InGaAl4P4As2 [C2, monoclinic] by r2SCAN meta-GGA -> volume of the unit cell (24 atoms) 529.2 Å³
ZnMoS4 [P2/c, monoclinic] by OFR2 -> volume of the unit cell (12 atoms) 245.2 Å³